First-principles data

With r2SCAN, we obtain for Ba2Sn2Ge in C2/m a stiffness matrix element C55 of 15.6 GPa, a stiffness matrix element C15 of 3.5 GPa and a stiffness matrix element C35 of -4.7 GPa.
Calculations on MgNiF4 in Cmmm with r2SCAN+U yield a stiffness matrix element C11 of 236 GPa, a stiffness matrix element C12 of 23.4 GPa, a stiffness matrix element C13 of 75.2 GPa, a stiffness matrix element C22 of 218 GPa, a stiffness matrix element C23 of 84.7 GPa and a stiffness matrix element C33 of 213 GPa.
Calculations on LaZnFeSnO6 in Pc with r2SCAN+U and HSE06 yield a stiffness matrix element C44 of 59.4 GPa, a stiffness matrix element C55 of 79.6 GPa, a stiffness matrix element C66 of 60.5 GPa, a stiffness matrix element C15 of -5.2 GPa, a stiffness matrix element C25 of -4.7 GPa and a stiffness matrix element C35 of 6.4 GPa.
With r2SCAN+U, we obtain for ZnCrSnF6 in Cc a stiffness matrix element C46 of 9.7 GPa.
With r2SCAN+rVV10, we obtain for Nb2Se in P4/nmm a stiffness matrix element C11 of 251 GPa, a stiffness matrix element C12 of 116 GPa, a stiffness matrix element C13 of 28.0 GPa, a stiffness matrix element C33 of 74.2 GPa, a stiffness matrix element C44 of 24.4 GPa and a stiffness matrix element C66 of 95.4 GPa.
Calculations on Sr10Al2ClF25 in Fd-3m with r2SCAN yield a stiffness matrix element C11 of 127 GPa, a stiffness matrix element C12 of 49.2 GPa and a stiffness matrix element C44 of 36.1 GPa.
With r2SCAN, we obtain for TaNb2In in Cmmm a stiffness matrix element C44 of 31.0 GPa, a stiffness matrix element C55 of 76.5 GPa and a stiffness matrix element C66 of 64.3 GPa.
With r2SCAN, we obtain for TeSeO4 in Cc a stiffness matrix element C11 of 110 GPa, a stiffness matrix element C12 of 5.8 GPa, a stiffness matrix element C13 of 54.5 GPa, a stiffness matrix element C22 of 80.0 GPa, a stiffness matrix element C23 of 6.4 GPa and a stiffness matrix element C33 of 48.7 GPa.
With r2SCAN, we obtain for gamma-BiBO a stiffness matrix element C44 of 90.3 GPa, a stiffness matrix element C55 of 120 GPa, a stiffness matrix element C66 of 96.6 GPa, a stiffness matrix element C15 of -5.6 GPa, a stiffness matrix element C25 of 0.3 GPa and a stiffness matrix element C35 of -27.4 GPa.
With r2SCAN, we obtain for ZrZn5 in Cmmm a stiffness matrix element C44 of 49.2 GPa, a stiffness matrix element C55 of 53.7 GPa and a stiffness matrix element C66 of 74.6 GPa.
With r2SCAN, we obtain for Y4Ni3Ag in Pmm2 a stiffness matrix element C11 of 95.4 GPa, a stiffness matrix element C12 of 68.7 GPa, a stiffness matrix element C13 of 57.4 GPa, a stiffness matrix element C22 of 105 GPa, a stiffness matrix element C23 of 75.5 GPa and a stiffness matrix element C33 of 104 GPa.
With r2SCAN, we obtain for SrZn(SeO3)2 in P2_1/c a stiffness matrix element C44 of 19.4 GPa, a stiffness matrix element C55 of 19.0 GPa, a stiffness matrix element C66 of 25.5 GPa, a stiffness matrix element C15 of -4.2 GPa, a stiffness matrix element C25 of -2.5 GPa and a stiffness matrix element C35 of -15.5 GPa.
Calculations on La2Zr2O7 in Cmc21 with r2SCAN yield a stiffness matrix element C11 of 303 GPa, a stiffness matrix element C12 of 92.4 GPa, a stiffness matrix element C13 of 94.6 GPa, a stiffness matrix element C22 of 127 GPa, a stiffness matrix element C23 of 47.5 GPa and a stiffness matrix element C33 of 187 GPa.
Calculations on Ti6PdN in P-1 with r2SCAN yield a stiffness matrix element C44 of 68.3 GPa, a stiffness matrix element C55 of 56.9 GPa, a stiffness matrix element C66 of 47.9 GPa, a stiffness matrix element C14 of -1.8 GPa, a stiffness matrix element C15 of 8.6 GPa and a stiffness matrix element C16 of 14.5 GPa.
With r2SCAN, we obtain for CuTi(PO4)2 in P2_1/m a stiffness matrix element C11 of 93.0 GPa, a stiffness matrix element C12 of -13.2 GPa, a stiffness matrix element C13 of 30.2 GPa, a stiffness matrix element C22 of 153 GPa, a stiffness matrix element C23 of -21.4 GPa and a stiffness matrix element C33 of 126 GPa.
With r2SCAN, we obtain for Mn2Fe in Cm a stiffness matrix element C11 of 178 GPa, a stiffness matrix element C12 of 67.4 GPa, a stiffness matrix element C13 of 36.5 GPa, a stiffness matrix element C22 of 126 GPa, a stiffness matrix element C23 of 89.6 GPa and a stiffness matrix element C33 of 168 GPa.